DFT results

Cu2Ni5Ti (I4/mmm) (-1.6% biaxial strain in the (001) plane) was studied in DFT-PBEsol (remark: doubtful: the average over energy may be far from the value at the Fermi level itself, and can even change the other way), where its mean density of states in a window of roughly ±0.2 eV centred on EF equals 0.736 states/eV per atom. Within DFT (LDA), Cd3Se2Sn2Te3 (C2/m) is found to have a mean density of states in a window of roughly ±0.2 eV centred on EF of 0.194 states/eV per atom. Within WC, NbPd2Pt5 (I4/mmm) is found to have a mean density of states in a window of roughly ±0.2 eV centred on EF of 0.958 states/eV per atom. L12 Cu3Pt was studied in WC, where its mean density of states in a window of roughly ±0.2 eV centred on EF equals 0.486 states/eV per atom and its ⟨vF⟩ equals 5.558 10⁵ m/s. Within rSCAN, MoNbTa2 (Fm-3m) is found to have a mean density of states in a window of roughly ±0.2 eV centred on EF of 1.077 states/eV per atom and a ⟨vF⟩ of 6.004 10⁵ m/s. Within r²SCAN-L, Pd3Se5Te (R3) is found to have a mean density of states in a window of roughly ±0.2 eV centred on EF of 0.410 states/eV per atom. Hf3Si(110) surface (I-4) (7.6 Å film) was studied in DFT-HSE06, where its mean density of states in a window of roughly ±0.2 eV centred on EF equals 0.597 states/eV per atom. Hf4InRh (P4/mmm) was studied in DFT (LDA), where its mean density of states in a window of roughly ±0.2 eV centred on EF equals 0.681 states/eV per atom. half-Heusler BiCuMg (at 3 GPa) was studied in rSCAN, where its mean density of states in a window of roughly ±0.2 eV centred on EF equals 0.151 states/eV per atom and its ⟨vF⟩ equals 7.942 10⁵ m/s. Cu6ScY (P4/mmm) (on the lattice of YScZn6) was studied in DFT-HSE06, where its mean density of states in a window of roughly ±0.2 eV centred on EF equals 0.499 states/eV per atom. AgCu(001) surface (Cmmm) (12.4 Å film) was studied in TASK, where its mean density of states in a window of roughly ±0.2 eV centred on EF equals 0.279 states/eV per atom. Within OFR2, PdZn3 (P63/mmc) is found to have a mean density of states in a window of roughly ±0.2 eV centred on EF of 0.286 states/eV per atom. Al5CoCu4 (C2/m) was studied in DFT-HSE06, where its mean density of states in a window of roughly ±0.2 eV centred on EF equals 0.246 states/eV per atom. Within DFT (LDA), MnTe2 (P63mc) is found to have a mean density of states in a window of roughly ±0.2 eV centred on EF of 0.767 states/eV per atom, a spin polarisation of the electronic states near the Fermi level of -14.59 % and a largest local magnetic moment (spin contribution) of 3.011 μB. In experiments on MnTe2 (pyrite, Pa-3), the ordered moment is 5 μB (for Mn). Within DFT (LDA), a (100) film of WRh2Cu (about 8 Å thick ({110} on the underlying tetragonal axes)) is found to have a mean density of states in a window of roughly ±0.2 eV centred on EF of 1.038 states/eV per atom. delta-NW (P-6m2) (+5.4% shear strain between [1-100] and [11-20]) was studied in DFT-PBEsol, where its mean density of states in a window of roughly ±0.2 eV centred on EF equals 0.512 states/eV per atom, its ⟨vF⟩ equals 7.066 10⁵ m/s, its strain energy per atom equals 23.02 meV per atom and its shear stress τ equals 13.10 GPa. AgLa3 (P4/mmm) (on the lattice of La3Cu) was studied in DFT-r2SCAN, where its mean density of states in a window of roughly ±0.2 eV centred on EF equals 1.218 states/eV per atom, its ⟨vF⟩ equals 3.620 10⁵ m/s, its intraband plasma frequency ωp (isotropic average) equals 4.677 eV, its basal-plane Drude plasma energy ħω_p equals 4.899 eV, its ħω_p,c equals 4.199 eV and its (ρλ)_avg over directions equals 11.17 10⁻¹⁶ Ω m². Within DFT-r2SCAN, AgAlTiZn (Pmmm) is found to have a mean density of states in a window of roughly ±0.2 eV centred on EF of 0.638 states/eV per atom and a ⟨vF⟩ of 4.122 10⁵ m/s. Within optPBE-vdW, Se5TeTi2Zr (P3m1) (+3% biaxial strain in the (0001) plane, other dimensions held) (remark: doubtful: the average over energy may be far from the value at the Fermi level itself, and can even change the other way) is found to have a mean density of states in a window of roughly ±0.2 eV centred on EF of 0.279 states/eV per atom. Within DFT-PBEsol, Mn4FeNi3 (Pmmm) (+2% uniaxial strain along [010], other dimensions held) is found to have a mean density of states in a window of roughly ±0.2 eV centred on EF of 0.900 states/eV per atom, a spin polarisation of the electronic states near the Fermi level of 6.61 %, a largest local magnetic moment (spin contribution) of 3.433 μB, a strain energy per atom of 4.045 meV per atom and a uniaxial tensile stress (negative in compression) of 5.700 GPa. Within DFT-HSE06, Y2ZrP3 (I4/mmm) (+1% biaxial strain in the (001) plane) is found to have a mean density of states in a window of roughly ±0.2 eV centred on EF of 0.232 states/eV per atom, a strain energy per atom of 3.453 meV per atom and a mean biaxial stress (tension positive) of 2.626 GPa. CdGaNi4Ti2 (P4/mmm) (on the lattice of Ti2Ni4InGa) was studied in DFT-PBEsol, where its mean density of states in a window of roughly ±0.2 eV centred on EF equals 1.133 states/eV per atom. MgZr2Rh (P4mm) (at 3 GPa) was studied in DFT-PBEsol, where its mean density of states in a window of roughly ±0.2 eV centred on EF equals 0.477 states/eV per atom and its ⟨vF⟩ equals 4.116 10⁵ m/s. Within DFT-PBEsol, CdPtW (P4/nmm) (+3% biaxial strain in the (001) plane, other dimensions held) is found to have a mean density of states in a window of roughly ±0.2 eV centred on EF of 0.533 states/eV per atom, a strain energy per atom of 39.70 meV per atom and a mean biaxial stress (tension positive) of 11.35 GPa.